Simulation summary

Ba3Ge2O9Si (space group R-3m, rhombohedral) | AM05 (remark: doubtful: it includes the strain energy of another functional's geometry) | energy of mixing from BaSiO3 and BaGeO3 in the R-3m structure -19.22 meV/atom